{"compound": "Cu3 Pt12 W1", "space_group": "P4/mmm, No. 123", "method": "r2SCAN", "shortest Pt–Cu bond length [Å]": 2.71, "minimum Pt–Pt interatomic distance [Å]": 2.73, "shortest W–Pt bond length [Å]": 2.74}
{"compound": "Co1 Pd1 Zn2", "space_group": "P4/mmm, No. 123", "method": "r2SCAN", "shortest Co–Zn bond length [Å]": 2.62, "shortest Pd–Zn bond length [Å]": 2.62}
{"compound": "VWMo3", "space_group": "Cmcm", "method": "r2SCAN", "shortest V–Mo bond length [Å]": 2.68, "minimum Mo–Mo interatomic distance [Å]": 2.70, "shortest W–Mo bond length [Å]": 2.70}
{"compound": "Pt2 Rh1 V1", "space_group": "Ama2, No. 40", "method": "r2SCAN", "minimum Pt–Pt interatomic distance [Å]": 2.68, "shortest V–Rh bond length [Å]": 2.68}
{"compound": "Nb6 Pt1 Sn1", "space_group": "Pm-3, No. 200", "method": "r2SCAN", "minimum Nb–Nb interatomic distance [Å]": 2.55, "shortest Nb–Pt bond length [Å]": 2.91, "shortest Nb–Sn bond length [Å]": 2.94}
{"compound": "Co2 Cr1 Mn1", "space_group": "P4/mmm, No. 123", "method": "r2SCAN", "shortest Cr–Co bond length [Å]": 2.46, "shortest Mn–Co bond length [Å]": 2.46}
{"compound": "Ru1 Sn4 Sr1", "space_group": "I4/mcm, No. 140", "method": "r2SCAN", "shortest Ru–Sn bond length [Å]": 2.81, "shortest Sr–Sn bond length [Å]": 3.44}
{"compound": "Cu4Ag", "space_group": "Pmmn", "method": "r2SCAN", "minimum Cu–Cu interatomic distance [Å]": 2.48, "shortest Cu–Ag bond length [Å]": 2.68}
{"compound": "copper(I) phosphate (Cu3PO4)", "space_group": "P-43m, No. 215", "method": "r2SCAN", "shortest P–O bond length [Å]": 1.55, "shortest Cu–O bond length [Å]": 2.10}
{"compound": "C7H7N2O8Pr", "space_group": "P-1, No. 2", "method": "r2SCAN+rVV10", "shortest O–H bond length [Å]": 0.98, "shortest C–H bond length [Å]": 1.08, "shortest C–O bond length [Å]": 1.24, "shortest C–N bond length [Å]": 1.33, "shortest Pr–O bond length [Å]": 2.48}
{"compound": "Ga1 Mn1 Y1", "space_group": "Pnma, No. 62", "method": "r2SCAN", "shortest Mn–Ga bond length [Å]": 2.61, "shortest Y–Ga bond length [Å]": 3.06}
{"compound": "AuNb2S6", "space_group": "C2/m", "method": "r2SCAN+rVV10", "shortest Au–S bond length [Å]": 2.39, "shortest Nb–S bond length [Å]": 2.49}
{"compound": "S2 Sb1 Se1 Sn4", "space_group": "P2/m, No. 10", "method": "r2SCAN+rVV10", "shortest Sn–S bond length [Å]": 2.89, "shortest Sn–Se bond length [Å]": 2.98, "shortest Sn–Sb bond length [Å]": 3.00}
{"compound": "Ga4 La1 Ni2 Ru1", "space_group": "R-3m, No. 166", "method": "r2SCAN", "shortest Ni–Ga bond length [Å]": 2.47, "shortest Ru–Ga bond length [Å]": 2.54, "shortest La–Ga bond length [Å]": 3.11}
{"compound": "Fe8 Hf3 Ir1", "space_group": "R3m, No. 160", "method": "r2SCAN", "minimum Fe–Fe interatomic distance [Å]": 2.44, "shortest Hf–Fe bond length [Å]": 2.79, "shortest Fe–Ir bond length [Å]": 2.84}
{"compound": "CuSbS2", "space_group": "P-1", "method": "r2SCAN+rVV10", "shortest Cu–S bond length [Å]": 2.20, "shortest Sb–S bond length [Å]": 2.47}
{"compound": "Se2 Te3 Y6 Zn1", "space_group": "C2/m, No. 12", "method": "r2SCAN+rVV10", "shortest Y–Zn bond length [Å]": 2.81, "shortest Y–Se bond length [Å]": 2.91, "shortest Y–Te bond length [Å]": 3.08}
{"compound": "niobium dioxide (NbO2)", "space_group": "P2_1/c, No. 14", "method": "r2SCAN", "shortest Nb–O bond length [Å]": 1.92}
{"compound": "VTeSe4", "space_group": "C2/m", "method": "r2SCAN+rVV10", "shortest V–Se bond length [Å]": 2.55, "shortest Te–Se bond length [Å]": 2.73}
{"compound": "Ca8 Mg1 Sr2", "space_group": "P4/mmm, No. 123", "method": "r2SCAN", "shortest Ca–Mg bond length [Å]": 3.42, "minimum Ca–Ca interatomic distance [Å]": 3.78, "shortest Sr–Ca bond length [Å]": 4.01}
{"compound": "Ag1 Cs1 F3", "space_group": "I4/mcm, No. 140", "method": "r2SCAN", "shortest Ag–F bond length [Å]": 2.08, "shortest Cs–F bond length [Å]": 3.14}
{"compound": "C9H17NO4", "space_group": "P21", "method": "r2SCAN+rVV10", "shortest H–O bond length [Å]": 0.98, "shortest C–H bond length [Å]": 1.09, "shortest C–N bond length [Å]": 1.46}
{"compound": "LiRhPdIn", "space_group": "F-43m", "method": "r2SCAN", "shortest Li–Pd bond length [Å]": 2.69, "shortest Li–Rh bond length [Å]": 2.69, "shortest Rh–In bond length [Å]": 2.69}
{"compound": "TlCa2MnCl8", "space_group": "P2/m", "method": "r2SCAN+U+rVV10", "shortest Mn–Cl bond length [Å]": 2.53, "shortest Ca–Cl bond length [Å]": 2.72, "shortest Tl–Cl bond length [Å]": 2.79}